trigonal SnSi<sub>2</sub> (P3m1), neutral Sn vacancy (site 1 of 4), 36-atom cell, Sn-rich by rSCAN (remark: doubtful: it includes the strain energy of another functional's geometry) => E<sub>form</sub> 3.0 eV
trigonal Si<sub>3</sub>CGe<sub>2</sub> (11-20) (P3m1), 3.6 Å film by DFT-PBEsol => theoretical lowest direct bandgap 0.703 eV
orthorhombic BaSc<sub>2</sub>Sb (Cmcm) by r2SCAN+rVV10 => D<sub>calc</sub> 4.67 g/cm^3, cohesive energy per atom 4.09 eV/atom, total density of states (TDOS) at E<sub>F</sub> 0.486 per eV per atom
cristobalite-type BAsO<sub>4</sub>, at 2.5 GPa by PET-OMat-S (machine-learned potential) => lattice thermal conductivity at 300 K, averaged over x, y and z 45.42 W/mK, lattice thermal conductivity perpendicular to the c axis at 300 K 46.40 W/mK, c-axis lattice thermal conductivity at 300 K 43.45 W/mK, κ<sub>l</sub>,avg (300 K, no isotope scattering) 45.57 W/mK
BiInTeSe2 (P63mc), no spin by HSE06+D3 => V/N 27 Å³/atom
orthorhombic Li<sub>3</sub>YBi<sub>2</sub> (Pmn2<sub>1</sub>) by r2SCAN+rVV10 => V/N 24 Å³/atom
hexagonal Y<sub>3</sub>BeB<sub>5</sub> (P-62m) by DFT-r2SCAN => V/N 13 Å³/atom
RbMn2SbS (I4mm) by r2SCAN+rVV10 => largest altermagnetic splitting between spin-up and spin-down bands 0.65 eV, mean altermagnetic band splitting 0.293 eV, energy of the lowest non-altermagnetic order relative to the lowest altermagnetic order 1.9 meV per magnetic atom
cubic VFeBi (F-43m) by DFT-PBEsol (remark: doubtful) => relative permittivity ε<sub>r</sub> (electronic contribution, averaged over directions) 34.51, orientationally averaged refractive index in the long-wavelength limit 5.874
orthorhombic LuBS<sub>3</sub> (Pna2<sub>1</sub>) by DFT-r2SCAN => E<sub>form</sub> -1.3 eV/atom
rhombohedral ordered CsK<sub>0.5</sub>Na<sub>1.5</sub>As (R-3m), temperature: 300 by PET-OMAD, anharmonic (SCPH), at 300 K (on a structure that the potential relaxed and DFT didn't) => SCPH atomic volume at 300 K using a machine learning interatomic potential 39.67 Å³/atom
orthorhombic Ba<sub>2</sub>PoO<sub>4</sub> (Cmce) by DFT-r2SCAN => D<sub>calc</sub> 6.91 g/cm^3, signed distance to the hull of all other phases (positive above) -7 meV per atom, cohesive energy per atom 4.70 eV/atom
rhombohedral MgCN<sub>2</sub> (R-3m), +2.4% biaxial strain in the (0001) plane by DFT-PBE (remark: doubtful) => reciprocal of the direction-averaged inverse hole effective mass 1.287 mₑ
tetragonal KGa<sub>3</sub> (I-4m2) by r2SCAN with independent particles and r2SCAN's gap, at long wavelengths => long-wavelength birefringence in the independent-particle approximation 0.679, index of refraction n(λ → ∞) at the independent-particle level 5.20
NaNiF3 (Pnma) by r2SCAN+U => largest altermagnetic splitting between spin-up and spin-down bands 0.09 eV, mean altermagnetic band splitting 0.008 eV, energy of the lowest non-altermagnetic order relative to the lowest altermagnetic order 13.1 meV per magnetic atom
Rb2FeI2Br2 (P2) by r2SCAN+U => V/N 50 Å³/atom
orthorhombic Ti<sub>2</sub>O<sub>3</sub>F<sub>2</sub> (Cmmm) by the Bethe-Salpeter equation (on r2SCAN's bands) => lowest singlet exciton binding energy from the Bethe–Salpeter equation 0.784 eV, splitting between the lowest singlet and the lowest bright exciton 118 meV, total oscillator strength of the lowest bright exciton 3.53 per nm³, polarization-maximized oscillator strength of the lowest bright excitonic transition 10.6 per nm³, exciton singlet–triplet splitting 32.3 meV
ZrTiO4 (I-4m2), Nb substituting for Ti, 1 in 5 by DFT-PBE => a-axis length 3.938 angstrom, lattice parameter c 10.25 angstrom, avg. dopant–NN distance (6 neighbors) 2.005 angstrom, change in average atomic volume 1.381 %
tetragonal Sr<sub>2</sub>H<sub>2</sub>BrCl (P4mm) by DFT-PBEsol => bulk modulus K 40 GPa
orthorhombic BaMgPt (Pnma), wavelength: 633, thickness: 10 by DFT-r2SCAN => smallest eigenvalue of the plasma frequency tensor 2.95 eV, R(633 nm) 58 %, localised surface plasmon Q factor (−ε<sub>1</sub>/ε<sub>2</sub>) for 633 nm light 0.47, L* value 76, colour coordinate a* 0.00, b* 18
ZnSe with N impurities at 10^18 cm⁻³, grown at 600 °C under conditions corresponding to 0 on a scale from anion-poor (0) to anion-rich (1) by VASP (PBEsol) => log₁₀(p/cm⁻³) 17.76, acceptor depth 0.0820 eV, supersaturation (μ − μ<sub>sat</sub>) 0.150 eV
orthorhombic NaIn<sub>4</sub>Br<sub>5</sub> (Cmcm) by r2SCAN+rVV10 => D<sub>calc</sub> 4.74 g/cm^3, cohesive energy per atom 2.83 eV/atom
monoclinic La<sub>5</sub>B<sub>2</sub>O<sub>2</sub>N<sub>4</sub> (C2/m) by r2SCAN+rVV10 => magnetic moment per atom 0.0 μB/atom
NP-LaPtSn by DFT-r2SCAN => magnetic moment per atom 0.0 μB/atom